Simulation summary

r²SCAN run on Ce3Ta2N6 (I4/mmm, #139) finished: net magnetic moment = 0.28 μB/atom
r²SCAN run on Nb2Fe3Ru (P63/mmc) finished: net magnetic moment = 0.00 μB/atom
PBEsol run on TaTi2MoP4 (Pmm2, #25) finished: net magnetic moment = 0.07 μB/atom
r²SCAN run on AuCrSe2 (R-3m, #166) finished: net magnetic moment = 0.00 μB/atom
r²SCAN run on LuCoAl (Pnma, #62) finished: net magnetic moment = 0.00 μB/atom
r²SCAN run on Ba5Mg3 (P4/mmm, #123) finished: net magnetic moment = 0.04 μB/atom
PBEsol run on Ti4NbGa3 (I4/mcm) finished: net magnetic moment = 0.11 μB/atom
TM run on RuFe2ZnC (P4/mmm, #123), under 15 GPa finished: net magnetic moment = 0.77 μB/atom
r²SCAN run on MnCuS2 (R-3m) (remark: doubtful: it relaxed to a cell whose proportions differ from the given one's by over 8%) finished: net magnetic moment = 1.00 μB/atom
r²SCAN run on GaNb3N6 (Ia-3, #206) finished: net magnetic moment = 0.00 μB/atom
r²SCAN+U+rVV10 run on AuCrF7 (P-1, #2) (remark: the magnetic order is undecided) finished: net magnetic moment = 0.22 μB/atom
r²SCAN run on CsRuIr2As3 (C2/m, #12) finished: net magnetic moment = 0.00 μB/atom